Computed values

- Pt2NbAl in P4/mmm: r²SCAN average atomic basin volume of platinum from Bader analysis 21.2 Å³, average atomic basin volume of niobium from Bader analysis 13.9 Å³, average atomic basin volume of aluminum from Bader analysis 4.6 Å³
- Nb2P4O15 in P21, Cl on O's site, site 2a at 0.16 0.21 0.32: r2SCAN with HSE06 band edges (remark: further charges may be stable) 0–0 transition energy for hole capture starting from charge state 0 3.88 eV, Franck–Condon shift for hole capture at charge 0 0.90 eV, mean phonon energy E_ph for capture of a hole by the 0 charge state 105 meV, lower-bound Huang-Rhys factor for capture of a hole by the defect with charge 0 8.6, photoluminescence peak energy for radiative recombination of a valence-band hole with the defect in charge state 0 2.98 eV
- thallium(I) chloride in Cmcm: r2SCAN+rVV10 calculated E_g^dir (with SOC) 2.46 eV; vs observed: TlCl (CsCl structure, Pm-3m): smallest direct gap 3.41 eV (4.2 K, X6+ to X6-)
- P21/m HfSe3(10-1) on I-42d CuInSe2(101), fit 2: r2SCAN+rVV10 with HSE06 band edges E_v(HfSe3) - E_v(CuInSe2) 0.279 eV, E_c(HfSe3) - E_c(CuInSe2) 0.364 eV